HSE06+SOC run on CuAu-ordered AlAs2In, p-type conduction finished: largest ratio of power factor to scattering time at 300 K with a thermopower of at least 100 μV/K in magnitude = 6.3 ×10¹⁰ W/(m K² s), largest ratio of power factor to scattering time at 600 K with a thermopower of at least 100 μV/K in magnitude = 26 ×10¹⁰ W/(m K² s)
HSE06+SOC run on monoclinic SiP2O7 (P21/c), electrons finished: largest ratio of power factor to scattering time at 300 K = 3.0 ×10¹⁰ W/(m K² s), largest ratio of power factor to scattering time at 600 K = 7.9 ×10¹⁰ W/(m K² s), largest ratio of power factor to scattering time at 900 K = 13 ×10¹⁰ W/(m K² s)
HSE06+SOC run on Ru2SiTi (Fm-3m), n-type carriers finished: largest ratio of power factor to scattering time at 300 K = 8.0 ×10¹⁰ W/(m K² s), largest ratio of power factor to scattering time at 600 K = 22 ×10¹⁰ W/(m K² s), largest ratio of power factor to scattering time at 900 K = 54 ×10¹⁰ W/(m K² s)
r2SCAN+SOC run on zinc-blende gallium antimonide, p-type conduction (remark: The undoped crystal's own electrons and holes change the coefficient by 10 μV/K or more up to 10¹⁸ per cm³ at 600 K and up to 10¹⁹ at 900 K, and the second set's often at heavier doping and lower temperature too. Those values, of which some even have their sign reversed, hang on the gap, and on giving electrons and holes the same relaxation time. r2SCAN usually makes a gap too narrow. HSE06 gives these bands a gap of 0.66 eV) finished: largest ratio of power factor to scattering time at 300 K = 4.2 ×10¹⁰ W/(m K² s), largest ratio of power factor to scattering time at 600 K = 16 ×10¹⁰ W/(m K² s), largest ratio of power factor to scattering time at 900 K = 35 ×10¹⁰ W/(m K² s)
HSE06+SOC run on magnesium dititanate (MgTi2O5) (Cmc21), p-type conduction finished: largest ratio of power factor to scattering time at 300 K = 16 ×10¹⁰ W/(m K² s), largest ratio of power factor to scattering time at 600 K = 33 ×10¹⁰ W/(m K² s), largest ratio of power factor to scattering time at 900 K = 40 ×10¹⁰ W/(m K² s)
r2SCAN+SOC run on Cd2O3Zn (Imm2), p-type conduction (remark: The undoped crystal's own electrons and holes change the coefficient by 10 μV/K or more up to 10¹⁸ per cm³ at 300 K, up to 10²⁰ at 600 K and up to 10²⁰ at 900 K, and the second set's often at heavier doping and lower temperature too. Those values, of which some even have their sign reversed, hang on the gap, and on giving electrons and holes the same relaxation time. r2SCAN usually makes a gap too narrow. HSE06 gives these bands a gap of 1.25 eV) finished: largest ratio of power factor to scattering time at 300 K = 19 ×10¹⁰ W/(m K² s), largest ratio of power factor to scattering time at 600 K = 50 ×10¹⁰ W/(m K² s), largest ratio of power factor to scattering time at 900 K = 75 ×10¹⁰ W/(m K² s)
HSE06+SOC run on antifluorite Rb2O (Fm-3m), holes finished: largest ratio of power factor to scattering time at 300 K = 40 ×10¹⁰ W/(m K² s), largest ratio of power factor to scattering time at 600 K = 57 ×10¹⁰ W/(m K² s), largest ratio of power factor to scattering time at 900 K = 61 ×10¹⁰ W/(m K² s)
r2SCAN+SOC run on Ca5Te4Se (Immm), electrons finished: largest ratio of power factor to scattering time at 300 K = 9.6 ×10¹⁰ W/(m K² s), largest ratio of power factor to scattering time at 600 K = 27 ×10¹⁰ W/(m K² s), largest ratio of power factor to scattering time at 900 K = 49 ×10¹⁰ W/(m K² s)
HSE06+SOC run on NaCd4P3 (R-3m), electrons finished: largest ratio of power factor to scattering time at 300 K = 1.6 ×10¹⁰ W/(m K² s), largest ratio of power factor to scattering time at 600 K = 12 ×10¹⁰ W/(m K² s), largest ratio of power factor to scattering time at 900 K = 35 ×10¹⁰ W/(m K² s)
r2SCAN+SOC run on GeO9Rb2Si3 (P63/m), p-type conduction finished: largest ratio of power factor to scattering time at 300 K = 14 ×10¹⁰ W/(m K² s), largest ratio of power factor to scattering time at 600 K = 23 ×10¹⁰ W/(m K² s), largest ratio of power factor to scattering time at 900 K = 26 ×10¹⁰ W/(m K² s)
r2SCAN+SOC run on RhGa3 (P42/mnm), electrons (remark: The undoped crystal's own electrons and holes change the coefficient by 10 μV/K or more up to 10²¹ per cm³ at 300 K, up to 10²¹ at 600 K and up to 10²¹ at 900 K, and the second set's often at heavier doping and lower temperature too. Those values, of which some even have their sign reversed, hang on the overlap, and on giving electrons and holes the same relaxation time. HSE06 gives these bands no gap) finished: largest ratio of power factor to scattering time at 300 K = 2.0 ×10¹⁰ W/(m K² s), largest ratio of power factor to scattering time at 600 K = 5.7 ×10¹⁰ W/(m K² s), largest ratio of power factor to scattering time at 900 K = 10 ×10¹⁰ W/(m K² s)
r2SCAN+SOC run on diindium pentatelluride (In2Te5) (I4/m), n-type carriers (remark: The undoped crystal's own electrons and holes change the coefficient by 10 μV/K or more up to 10¹⁸ per cm³ at 900 K, and the second set's often at heavier doping and lower temperature too. Those values hang on the gap, and on giving electrons and holes the same relaxation time. r2SCAN usually makes a gap too narrow. HSE06 gives these bands a gap of 1.45 eV) finished: largest ratio of power factor to scattering time at 300 K with a thermopower of at least 100 μV/K in magnitude = 17 ×10¹⁰ W/(m K² s)
r2SCAN+SOC run on FInO3Te (P21/c), p-type conduction finished: largest ratio of power factor to scattering time at 300 K = 6.7 ×10¹⁰ W/(m K² s), largest ratio of power factor to scattering time at 600 K = 12 ×10¹⁰ W/(m K² s), largest ratio of power factor to scattering time at 900 K = 15 ×10¹⁰ W/(m K² s)
r2SCAN+SOC run on B3H18LiMgN2 (P63/m), n-type carriers finished: largest ratio of power factor to scattering time at 300 K = 4.7 ×10¹⁰ W/(m K² s), largest ratio of power factor to scattering time at 600 K = 12 ×10¹⁰ W/(m K² s), largest ratio of power factor to scattering time at 900 K = 19 ×10¹⁰ W/(m K² s)
HSE06+SOC run on MgZn2Se3 (Cc), holes finished: largest ratio of power factor to scattering time at 600 K with a thermopower of at least 100 μV/K in magnitude = 26 ×10¹⁰ W/(m K² s)
r2SCAN+SOC run on BrMoTe4 (P-1), p-type conduction (remark: The undoped crystal's own electrons and holes change the coefficient by 10 μV/K or more up to 10¹⁹ per cm³ at 900 K, and the second set's often at heavier doping and lower temperature too. Those values, of which some even have their sign reversed, hang on the gap, and on giving electrons and holes the same relaxation time. r2SCAN usually makes a gap too narrow. HSE06 gives these bands a gap of 1.29 eV) finished: largest ratio of power factor to scattering time at 300 K = 11 ×10¹⁰ W/(m K² s), largest ratio of power factor to scattering time at 600 K = 17 ×10¹⁰ W/(m K² s), largest ratio of power factor to scattering time at 900 K = 21 ×10¹⁰ W/(m K² s)
r2SCAN+SOC run on Hg4SSe3 (Pmn21), p-type conduction (remark: The undoped crystal's own electrons and holes change the coefficient by 10 μV/K or more up to 10¹⁹ per cm³ at 300 K, up to 10²⁰ at 600 K and up to 10²⁰ at 900 K, and the second set's often at heavier doping and lower temperature too. Those values, of which some even have their sign reversed, hang on the gap, and on giving electrons and holes the same relaxation time. r2SCAN usually makes a gap too narrow. HSE06 gives these bands a gap of 0.01 eV) finished: largest ratio of power factor to scattering time at 300 K = 6.7 ×10¹⁰ W/(m K² s), largest ratio of power factor to scattering time at 600 K = 21 ×10¹⁰ W/(m K² s), largest ratio of power factor to scattering time at 900 K = 34 ×10¹⁰ W/(m K² s)
r2SCAN+SOC run on InSbTe3 (P21/m), n-type carriers (remark: The undoped crystal's own electrons and holes change the coefficient by 10 μV/K or more up to 10²⁰ per cm³ at 300 K, up to 10²⁰ at 600 K and up to 10²⁰ at 900 K, and the second set's often at heavier doping and lower temperature too. Those values hang on the overlap, and on giving electrons and holes the same relaxation time. r2SCAN can close a real gap. HSE06 gives these bands no gap) finished: largest ratio of power factor to scattering time at 300 K = 10 ×10¹⁰ W/(m K² s), largest ratio of power factor to scattering time at 600 K = 30 ×10¹⁰ W/(m K² s), largest ratio of power factor to scattering time at 900 K = 45 ×10¹⁰ W/(m K² s)
r2SCAN+SOC run on La2Pt2O7 (Fd-3m), holes (remark: The undoped crystal's own electrons and holes change the coefficient by 10 μV/K or more up to 10¹⁹ per cm³ at 900 K, and the second set's often at heavier doping and lower temperature too. Those values, of which some even have their sign reversed, hang on the gap, and on giving electrons and holes the same relaxation time. r2SCAN usually makes a gap too narrow. HSE06 gives these bands a gap of 2.43 eV; The holes are so heavy that they may hop rather than move in bands, which the calculation assumes) finished: largest ratio of power factor to scattering time at 300 K = 8.6 ×10¹⁰ W/(m K² s), largest ratio of power factor to scattering time at 600 K = 13 ×10¹⁰ W/(m K² s), largest ratio of power factor to scattering time at 900 K = 16 ×10¹⁰ W/(m K² s)
r2SCAN+SOC run on NV3Zn2 (P4132), n-type carriers (remark: The undoped crystal's own electrons and holes change the coefficient by 10 μV/K or more up to 10²¹ per cm³ at 300 K, up to 10²¹ at 600 K and up to 10²¹ at 900 K, and the second set's often at heavier doping and lower temperature too. Those values, of which some even have their sign reversed, hang on the overlap, and on giving electrons and holes the same relaxation time. r2SCAN can close a real gap. HSE06 gives these bands no gap) finished: largest ratio of power factor to scattering time at 300 K = 8.6 ×10¹⁰ W/(m K² s), largest ratio of power factor to scattering time at 600 K = 6.6 ×10¹⁰ W/(m K² s), largest ratio of power factor to scattering time at 900 K = 0.97 ×10¹⁰ W/(m K² s)